Formula, Space group, System, Theory, Remark, Result
LaPtAl2Si, "I4mm, No. 107", -, r2SCAN, -, ρ × λ (worst axis) 23.2 ×10⁻¹⁶ Ω m²
WSeS, "P-3m1, No. 164", W vacancy defect, HSE06, -, acceptor ionization energy (1-/0) 0.46 eV; trap depth Ec − Et (1-/0) 0.93 eV; trap level Et − Ev (2-/1-) 1.02 eV; trap depth Ec − Et (2-/1-) 0.37 eV
YWB4, Immm, -, r2SCAN, -, shear modulus 199 GPa; E-modulus 468 GPa
CrTiO4, "P21/c, No. 14", -, r²SCAN+U, -, Fermi-level density of states 0.058 per eV per atom
AgInTeSe, "Cc, No. 9", -, HSE06 + SOC, -, "thermoelectric power of the undoped crystal along its lowest-resistivity direction at 600 K -434 μV/K; thermoelectric power of the undoped crystal along its lowest-resistivity direction at 900 K -303 μV/K; thermopower S at 600 K (undoped, direction of second-highest electrical conductivity) -518 μV/K; thermopower S at 900 K (undoped, direction of second-highest electrical conductivity) -351 μV/K; 600 K undoped thermopower along the axis of third-highest σ -555 μV/K; 900 K undoped thermopower along the axis of third-highest σ -374 μV/K"
Rh5Ir2Pt, I4/mmm, -, r2SCAN, -, D(EF) with spin-orbit interaction 1.12 per eV per atom; atomisation energy per atom including spin-orbit effects 5.57 eV atom⁻¹
Sc2Rh5GaB2, "P4/mbm, No. 127", -, r²SCAN + SOC, "The undoped crystal's own electrons and holes change the coefficient by 10 μV/K or more up to 10²¹ per cm³ at 300 K, up to 10²¹ at 600 K and up to 10²¹ at 900 K, and the second set's often at heavier doping and lower temperature too. Those values hang on the overlap, and on giving electrons and holes the same relaxation time. r2SCAN can close a real gap. HSE06 gives these bands no gap", intrinsic conductivity normalised by the relaxation time τ at 300 K 130 ×10¹⁸ per Ω m s; intrinsic conductivity normalised by the relaxation time τ at 600 K 130 ×10¹⁸ per Ω m s; intrinsic conductivity normalised by the relaxation time τ at 900 K 120 ×10¹⁸ per Ω m s
Ti3W2Zn, "Cmmm, No. 65", -, r2SCAN, -, crystallographic density Dx 10.14 g/cm3; average nearest-neighbor distance 2.681 Å; cell length a 4.497 Å; cell length b 13.06 Å; cell length c 3.216 Å; W-site bond length averaged over the 14 nearest neighbours 2.911 Å
YRu2Al10, "Cmcm, No. 63", -, r2SCAN, -, heat of formation -0.56 eV atom⁻¹
Cr2VO6, "P42/mnm, No. 136", -, r²SCAN+U, -, bulk modulus B 236 GPa
Sr3O(CO4), "I4/mcm, No. 140", -, r2SCAN, -, electron effective mass m* 2.30 mₑ
Ti2ZnN, "P63/mmc, No. 194", -, r2SCAN, -, γ (most stable face and termination) 1.53 J m-2; electron work function for the energetically most favorable surface orientation and termination 4.48 eV